Simulation summary

Crystal & Symmetry & Theory & Result \\
\hline
pyrite-type iron ditelluride & - & r2SCAN & cell volume V (12 atoms) 247.2 Å³ \\
HfZrN2 & P-6m2 & PBE & cell volume V 47.73 Å³; number of formula units Z 1; volume per atom 11.93 Å³ \\
Zr2Nb2Pd & I4/mmm & r2SCAN & cell volume V 190.6 Å³; number of formula units Z 2 \\
Pt8Zr & I4/mmm & SG4 & cell volume V (Z = 2) 276.8 Å³ \\
ordered GeS0.25Se0.25Te0.5 & R3m & r2SCAN+rVV10+SOC & cell volume V (hexagonal axes) 583.9 Å³; number of atoms in the cell 24; volume per atom 24.33 Å³ \\
indium(I) sulfide & R-3m & r2SCAN+SOC & cell volume V (hexagonal axes) 453.4 Å³; number of formula units Z 6 \\
AlPd3 & R-3m & r2SCAN+rVV10 & cell volume V (hexagonal axes) 172.2 Å³; number of atoms in the cell 12 \\
Ba2CdSb2 & Cmc2_1 & MACE-MPA-0 (machine-learned potential) & cell volume V (20 atoms) 784.3 Å³ \\
CoNiCu & P3m1 & MACE-MPA-0 (machine-learned potential) & cell volume V (Z = 1) 33.77 Å³; volume per atom 11.26 Å³ \\
Na3AgCl3Br & Pm-3m & r2SCAN & cell volume V 182.0 Å³; number of formula units Z 1 \\
Pb2GeC12F6 & P1 & r2SCAN & cell volume V (Z = 1) 263.1 Å³ \\
copper diselenide & P6_3/mmc & r2SCAN & cell volume V 124.3 Å³; number of formula units Z 2; volume per atom 20.72 Å³ \\
NbMo & Cmmm & PBE & cell volume V (4 atoms) 67.22 Å³ \\
Tm3Cu4Sn4 & Immm & r2SCAN & cell volume V (Z = 2) 438.9 Å³ \\
Au8Ag3 & C2/m & PET-OMat-S (machine-learned potential) & cell volume V 393.7 Å³; number of atoms in the cell 22; volume per atom 17.90 Å³ \\
Ba3Sr3S2Se4 & C2 & PET-OMAD-S (machine-learned potential) & cell volume V (Z = 2) 753.1 Å³ \\